DFT results

When Ca<sub>2</sub>CdZnTe<sub>2</sub>Se<sub>2</sub> (Pmm2) is calculated with DFT (PBEsol), the volume is 32.8 Å³ per atom.
We ran DFT (PBEsol) on Au3AgNi2 (P4/mmm) and found that its volume is 14.7 Å³ per atom.
We ran r²SCAN+rVV10 on Cu<sub>2</sub>CdGeTeSe<sub>3</sub> (Cm) and found that its volume is 24.0 Å³ per atom.
When Ca<sub>2</sub>Ir<sub>2</sub>ZnGe<sub>3</sub> (Cm) is calculated with r2SCAN meta-GGA, the volume is 18.9 Å³ per atom.
We ran r²SCAN+rVV10 on gallium antimonide (R-3m) and found that its volume is 28.7 Å³ per atom.
When Ca<sub>2</sub>ScRhO<sub>6</sub> (P2<sub>1</sub>/c) is calculated with r2SCAN meta-GGA, the volume is 11.8 Å³ per atom.
We ran r2SCAN meta-GGA on Zr6VZn5 (Cmmm) and found that its volume is 18.6 Å³ per atom.
We ran r²SCAN+rVV10 on CsLiBaBr<sub>4</sub> (P2<sub>1</sub>/m) and found that its volume is 34.5 Å³ per atom.